DFT results

According to DFT (r2SCAN), orthorhombic Co2 Sc1 Zn10 (Cmcm) has a Sc 3d PDOS per atom integrated over occupied states of 2.2, a centre of gravity of the occupied Sc 3d states with respect to the Fermi energy of -1.79 eV, a Co 3d PDOS per atom integrated over occupied states of 8.1, a centre of gravity of the occupied Co 3d states with respect to the Fermi energy of -1.91 eV, a Zn 3d PDOS per atom integrated over occupied states of 10 and a centre of gravity of the occupied Zn 3d states with respect to the Fermi energy of -7.66 eV.

At the DFT (r2SCAN) level, monoclinic Ca2 O6 Sb1 Yb1 (Pc) shows a Sb 5p PDOS per atom integrated over occupied states of 1.1, a band center ε_5p − E_VBM of occupied Sb states of -4.20 eV, an O 2p PDOS per atom integrated over occupied states of 5.1 and a band center ε_2p − E_VBM of occupied O states of -1.91 eV.

At the r²SCAN+U level, BaCuCrF7 (Cc) shows a F 2p PDOS per atom integrated over occupied states of 5.7 and a band center ε_2p − E_VBM of occupied F states of -3.39 eV.

At the r²SCAN+rVV10 level, La4ZnSe2S (P2/m) shows a Se 4p PDOS per atom integrated over occupied states of 4.4, a centre of gravity of the occupied Se 4p states with respect to the Fermi energy of -4.09 eV, a S 3p PDOS per atom integrated over occupied states of 4.5 and a centre of gravity of the occupied S 3p states with respect to the Fermi energy of -4.31 eV.

According to r²SCAN+rVV10, C10H10B2N4 (P21/m) has a N 2p PDOS per atom integrated over occupied states of 3.3 and a band center ε_2p − E_VBM of occupied N states of -5.84 eV.

According to r²SCAN+rVV10, triclinic C6H18B10O2 (P-1) has an O 2p PDOS per atom integrated over occupied states of 4.6 and a band center ε_2p − E_VBM of occupied O states of -3.02 eV.

At the DFT (r2SCAN) level, Li6Ce2UN6 (P-31m) shows a Ce 5d PDOS per atom integrated over occupied states of 1.6, a centre of gravity of the occupied Ce 5d states with respect to the Fermi energy of -3.46 eV, a Ce 4f PDOS per atom integrated over occupied states of 1.0, a centre of gravity of the occupied Ce 4f states with respect to the Fermi energy of -1.28 eV, a U 6d PDOS per atom integrated over occupied states of 1.9 and a centre of gravity of the occupied U 6d states with respect to the Fermi energy of -3.84 eV.

At the DFT (r2SCAN) level, CaSnO2S (P4mm) shows a S 3p PDOS per atom integrated over occupied states of 5.0 and a band center ε_3p − E_VBM of occupied S states of -1.35 eV.

At the DFT (r2SCAN) level, rhombohedral Au1 Ir1 La2 (R-3m) shows a La 5d PDOS per atom integrated over occupied states of 2.1, a centre of gravity of the occupied La 5d states with respect to the Fermi energy of -2.58 eV, a La 4f PDOS per atom integrated over occupied states of 0.2, a centre of gravity of the occupied La 4f states with respect to the Fermi energy of -2.21 eV, an Ir 5d PDOS per atom integrated over occupied states of 8.1 and a centre of gravity of the occupied Ir 5d states with respect to the Fermi energy of -2.47 eV.

According to DFT (r2SCAN), orthorhombic Ga1 Mg5 Pd6 (Immm) has a Pd 4d PDOS per atom integrated over occupied states of 9.6, a centre of gravity of the occupied Pd 4d states with respect to the Fermi energy of -3.33 eV, a Ga 4s PDOS per atom integrated over occupied states of 1.3, a centre of gravity of the occupied Ga 4s states with respect to the Fermi energy of -7.11 eV, a Ga 4p PDOS per atom integrated over occupied states of 2.7 and a centre of gravity of the occupied Ga 4p states with respect to the Fermi energy of -3.42 eV.

According to r²SCAN+U, BaCoRhO6 (P1) has an O 2p PDOS per atom integrated over occupied states of 4.8 and a band center ε_2p − E_VBM of occupied O states of -2.81 eV.

At the r²SCAN+U level, monoclinic Br1 O2 Pu1 Sr1 (P21/m) shows a Pu 6d PDOS per atom integrated over occupied states of 1.3, a band center ε_6d − E_VBM of occupied Pu states of -4.23 eV, a Pu 5f PDOS per atom integrated over occupied states of 5.2, a band center ε_5f − E_VBM of occupied Pu states of -0.75 eV, an O 2p PDOS per atom integrated over occupied states of 4.9 and a band center ε_2p − E_VBM of occupied O states of -3.54 eV.

At the r²SCAN+rVV10 level, monoclinic S5 Sb2 Tl4 (Cm) shows a S 3p PDOS per atom integrated over occupied states of 4.6 and a band center ε_3p − E_VBM of occupied S states of -2.46 eV.

At the r²SCAN+rVV10 level, monoclinic Cl3 F1 Pb2 (C2/m) shows a F 2p PDOS per atom integrated over occupied states of 5.6 and a band center ε_2p − E_VBM of occupied F states of -3.12 eV.

According to DFT (r2SCAN), monoclinic Co4 Sn5 (P21/m) has a Co 3d PDOS per atom integrated over occupied states of 8.0, a centre of gravity of the occupied Co 3d states with respect to the Fermi energy of -1.69 eV, a Sn 5s PDOS per atom integrated over occupied states of 1.4, a centre of gravity of the occupied Sn 5s states with respect to the Fermi energy of -7.65 eV, a Sn 5p PDOS per atom integrated over occupied states of 2.7 and a centre of gravity of the occupied Sn 5p states with respect to the Fermi energy of -3.65 eV.

At the DFT (r2SCAN) level, orthorhombic Ba5 F2 N4 Ti1 (Amm2) shows a Ba 5p PDOS per atom integrated over occupied states of 5.9, a band center ε_5p − E_VBM of occupied Ba states of -13.02 eV, a Ti 3d PDOS per atom integrated over occupied states of 2.5, a band center ε_3d − E_VBM of occupied Ti states of -1.83 eV, a N 2p PDOS per atom integrated over occupied states of 4.5 and a band center ε_2p − E_VBM of occupied N states of -1.42 eV.

According to DFT (r2SCAN), monoclinic F5 K3 O1 Ti1 (Cm) has a F 2p PDOS per atom integrated over occupied states of 5.7 and a band center ε_2p − E_VBM of occupied F states of -2.32 eV.

At the DFT (r2SCAN) level, monoclinic As1 Cd1 O5 Sc1 (C2/c) shows an As 4p PDOS per atom integrated over occupied states of 1.2, a band center ε_4p − E_VBM of occupied As states of -5.16 eV, an O 2p PDOS per atom integrated over occupied states of 5.0 and a band center ε_2p − E_VBM of occupied O states of -2.63 eV.

According to DFT (r2SCAN), hexagonal Pd1 Pr1 Sb1 (P63/mmc) has a Sb 5p PDOS per atom integrated over occupied states of 3.8 and a centre of gravity of the occupied Sb 5p states with respect to the Fermi energy of -3.23 eV.

According to DFT (r2SCAN), La2Ni5Zn2 (R-3m) has a Zn 3d PDOS per atom integrated over occupied states of 9.9 and a centre of gravity of the occupied Zn 3d states with respect to the Fermi energy of -7.49 eV.

According to DFT (r2SCAN), SrYCuSe2S (Cmcm) has an Y 4d PDOS per atom integrated over occupied states of 1.9, a Cu 3d PDOS per atom integrated over occupied states of 9.7, a band center ε_3d − E_VBM of occupied Cu states of -1.86 eV, a Se 4p PDOS per atom integrated over occupied states of 5.0, a band center ε_4p − E_VBM of occupied Se states of -2.53 eV and a S 3p PDOS per atom integrated over occupied states of 5.0.

At the DFT (r2SCAN) level, tetragonal Rh9 Sn1 Ti2 (P4/mmm) shows a Sn 5p PDOS per atom integrated over occupied states of 2.5 and a centre of gravity of the occupied Sn 5p states with respect to the Fermi energy of -4.39 eV.

At the DFT (r2SCAN) level, tetragonal Au2 Cu2 Mg2 Sc1 Zr1 (P-4m2) shows an Au 5d PDOS per atom integrated over occupied states of 9.6 and a centre of gravity of the occupied Au 5d states with respect to the Fermi energy of -5.34 eV.

According to r²SCAN+rVV10, orthorhombic C2H5N3O4S2 (P212121) has a N 2p PDOS per atom integrated over occupied states of 3.6, a band center ε_2p − E_VBM of occupied N states of -5.36 eV, a S 3p PDOS per atom integrated over occupied states of 2.5 and a band center ε_3p − E_VBM of occupied S states of -4.32 eV.